Calculated properties

* Ag-Zr-Au compound AgZr$_{2}$Au$_{3}$ [P4/mmm, tetragonal]: PET-OMAD-S (machine-learned potential) (remark: without LO-TO splitting) highest zone-center phonon frequency 175 cm-1